First-principles data

Formula, Symmetry, Case, Theory, Remark, Result, lab value
V2RuPt2, C2/m, -, DFT-r2SCAN, -, net spin moment 0.00 μ_B/atom, -
Sr2TmNbO6, Imm2, -, DFT-r2SCAN, -, n_a 2.045; refractive index for light polarized along the b axis 2.045; n_c 2.040, -
AmBrCl, Pnma, -, r2SCAN+rVV10, -, electron DOS mass m_de 0.37 mₑ; electron effective density of states (Nc) at 300 K 5.7e+18 cm⁻³; ΔE to next CB (same spin) 0.27 eV; absolute energy difference between the majority- and minority-spin conduction band edges 0.49 eV; hole effective mass 37 mₑ; effective hole mass for density of states calculations 16 mₑ, -
CdO₄Rb₂Ti, I4̄, -, AM05, -, cell volume per atom 18.8 Å³/atom, -
Al₃MnNi₂, P4/mmm, -, PET-OMat-S (machine-learned potential), -, formation energy -0.54 eV/atom, -
In₂O₃, Pbcn, -, GW (G0W0 from r2SCAN), -, calculated E_gap 2.68 eV, "In2O3 (bixbyite): optical gap = 3.7 eV (onset of strong direct absorption, not the fundamental gap, optical absorption)"
CsGeON, Pca21, -, DFT-r2SCAN, -, hull distance 0.0 meV/atom; atomisation energy per atom 4.14 eV/atom; theoretical density 5.27 g/cc, -
a-La0.52Al0.48O1.13N0.25, -, -, r2SCAN+rVV10, a learned potential made the glass; this method failed its lab check; its conductivities tend to be low, κ_AF(600 K) 0.860 W/m·K, -
Co₂Fe₈Rh, C2/m, -, r2SCAN + SOC, -, orbital magnetic moment of cobalt with spins along the b axis 0.067 Bohr magnetons, -
Al₇GaN₈, Cm, -, DFT-r2SCAN, -, formation energy -1.51 eV/atom, -
SbSiTe₃ (0001), R3̄, terminated by 3 Te over Si, r2SCAN+rVV10, -, cleavage energy per unit area 18.1 meV Å⁻²; tensile surface stress τ averaged over in-plane directions 0.1 N/m, -
LiClO₄·H₂O, C2/c, -, DFT-r2SCAN, -, rms vibrational amplitude of lithium along a single axis at T = 0 K 0.098 Å; rms vibrational amplitude of hydrogen along a single axis at T = 0 K 0.155 Å; rms vibrational amplitude of chlorine along a single axis at T = 0 K 0.049 Å; rms vibrational amplitude of oxygen along a single axis at T = 0 K 0.072 Å, -